At the r²SCAN level, Hf₃Nb₂B₆ (Cmmm) shows a bulk modulus of 240 GPa.

At the HSE level, InHHfF6 (P1) shows a bulk modulus of 5 GPa.

At the r²SCAN level, Ca₂IrGe₂ (C2/m) shows a bulk modulus of 72 GPa.

According to r²SCAN, Ca₂TaCrC₂N₂ (P6₃/mmc) has a bulk modulus of 179 GPa.

According to r²SCAN+U+rVV10, Mg2MnF6 (P-31m) has a bulk modulus of 98 GPa.

According to HSE, TlAl₃P₄ (P3m1) has a bulk modulus of 81 GPa.

According to r²SCAN, LaNb₂N₃ (Immm) has a bulk modulus of 228 GPa.

According to r²SCAN, ScMg₅Ga₆ (Immm) has a bulk modulus of 60 GPa.